Computed values

## triclinic C$_{13}$H$_{12}$Br$_2$N$_4$OPb (#2)
r²SCAN+rVV10 results
calculated 1L band gap: 2.11 eV
calculated smallest direct gap of the isolated layer: 2.12 eV
calculated energy gap of an isolated layer including spin–orbit effects: 2.08 eV

## trigonal indium gallium aluminum antimonide InGa$_2$Al$_3$Sb$_6$ (#156), -1% biaxial strain in the (11-20) plane
r2SCAN results
unit-cell edge length a: 4.376 Å
lattice parameter c: 21.36 Å
mass density: 4.957 g/cc
nearest-neighbor distance averaged over all atoms: 2.658 Å
smallest first-neighbour distance of gallium: 2.642 Å
longest Ga bond length in the first coordination shell: 2.680 Å

## monoclinic C$_8$H$_{10}$N$_4$Se$_2$ (#15)
r²SCAN+rVV10 results
elastic constant C$_{44}$: 12.2 GPa
elastic constant C$_{55}$: 3.7 GPa
elastic constant C$_{66}$: 6.2 GPa
elastic constant C$_{15}$: 0.5 GPa
elastic constant C$_{25}$: -0.4 GPa
elastic constant C$_{35}$: -2.4 GPa

## BaCu3Ga2 (Cmcm)
r2SCAN results
V$_{zz}$ at the Ba nucleus: -9.84 ×10²¹ V/m²
barium electric field gradient (EFG) asymmetry parameter: 0.25
absolute value of the nuclear quadrupole coupling constant of barium: 56.1 MHz
maximum barium nuclear quadrupole resonance (NQR) frequency: 28.4 MHz
V$_{zz}$ at the Ga nucleus: 3.52 ×10²¹ V/m²
gallium electric field gradient (EFG) asymmetry parameter: 0.90

## Ca4Ta2O9 (P63/m)
r2SCAN results
cohesive energy including spin-orbit coupling: 6.57 eV/atom

## TiBi2 (Fddd)
r2SCAN results
formation enthalpy: -0.16 eV/atom

## CaMg2MoN4 (Pmn21)
r2SCAN results
energy separation between the two highest valence bands: 0.01 eV

## hexagonal intermetallic Mn$_3$Ir (#194), (0001) surface plane, Mn$_3$Ir termination above Mn$_3$Ir
r2SCAN results
local moment on the manganese atoms nearest the surface: 3.99 μB

## orthorhombic RbGeCl$_5$ (#44)
r²SCAN+rVV10 results
formation energy relative to the convex hull: 120 meV atom⁻¹
cohesive energy: 3.03 eV/atom
mass density: 2.39 g/cc

## TaN(10$\bar{1}$1) [P$\bar{6}$2m]/Cs$_2$ZrCl$_6$(100) contact
r²SCAN+rVV10 with HSE06 band edges results
remark: this method failed a lab check: a barrier's change between two metals on one substrate
Schottky barrier height for electrons: 0.75 eV
Schottky barrier height for holes: 4.17 eV

## cubic intermetallic Pd$_2$CuBi (#225)
r2SCAN results
lightness (L*): 73
CIELAB a*: -3
b* value: -11
chroma C*: 11

## BaPd2Ge3 (Cmcm)
r2SCAN results
barium 5p occupation number per atom: 6.0
mean energy of the filled barium 5p states measured from the Fermi level: -13.28 eV
palladium 4d occupation number per atom: 9.3
mean energy of the filled palladium 4d states measured from the Fermi level: -3.32 eV
germanium 4s occupation number per atom: 1.5
mean energy of the filled germanium 4s states measured from the Fermi level: -8.37 eV

## monoclinic scandium ruthenium silicide Sc$_2$RuSi$_2$ (#12), (20$\bar{1}$) surface plane
r2SCAN results
surface energy: 1.30 J/m2

## tetragonal Ba$_8$CoTi$_3$Si$_8$O$_{32}$ (#75)
r²SCAN+U results
effective density of states in the valence band at 300 K: 1.1e+20 per cm³
valence-band separation E$_{v1}$ − E$_{v2}$ within the VBM spin channel: 0.03 eV
energy distance to the opposite-spin VBM: 0.07 eV

## trigonal potassium uranium vanadium chloride KUVCl$_6$ (#163)
r²SCAN+U+rVV10 results
absolute value of the nuclear quadrupole coupling constant of vanadium: 0.318 MHz
maximum vanadium nuclear quadrupole resonance (NQR) frequency: 0.068 MHz
V$_{zz}$ at the Cl nucleus: -4.90 ×10²¹ V/m²
chlorine electric field gradient (EFG) asymmetry parameter: 0.89
absolute value of the nuclear quadrupole coupling constant of chlorine: 9.68 MHz
maximum chlorine nuclear quadrupole resonance (NQR) frequency: 5.44 MHz

## monoclinic Ba$_2$(O$_2$)F$_2$ (#12)
r2SCAN results
maximum phonon frequency: 883 cm-1
⟨ω$_{ph}$⟩: 213 cm-1
Θ$_D$ from the first moment of the phonon DOS: 409 K
largest frequency gap in the phonon band structure: 502 cm-1
zero-point energy: 39.7 meV atom⁻¹
specific heat c$_v$ at 298 K: 0.389 kJ/(kg K)